Ba2CeMnO5 in Imma by r2SCAN+U => magnetic moment 0.00 μB per formula unit